First-principles data

[r2SCAN with HSE06 band edges] Ba4 O10 Pt1 Ti2 (space group Cmce, no. 64), missing Ti atom (v_Ti): emission FWHM at 300 K for electron capture in charge state -3 = 0.54 eV